{"formula": "Aea2 Si2CN4(100) on P3121 GaAsO4(01-12)", "xc": "r2SCAN+rVV10", "work of separation [J m-2]": 2.27, "closest atomic contact across the interface [Å]": 1.57, "interfacial dipole [eV]": -0.843}